Computed values

1. L10 AuCu (space group P4/mmm, No. 123), +1.5% biaxial strain in the (001) plane, other dimensions held: r2SCAN meta-GGA ρλ perpendicular to the c-axis 7.467 10⁻¹⁶ Ω m², ρ0 × λ (∥ c) 8.961 10⁻¹⁶ Ω m²